Computed values

We ran mBEEF on hexagonal EuZnGe (europium zinc germanide) in P6₃/mmc and found that its DOS near E_F (about ±0.4 eV) is 1.791 states/eV per atom, its spin polarisation near the Fermi level is 96.25 % and its largest local spin magnetic moment μ_spin is 6.680 Bohr magnetons.